Computed values

SnSe2 in Ibam by r²SCAN+D3(BJ) -> volume of the conventional unit cell 394.2 Å³, number of atoms in the cell 12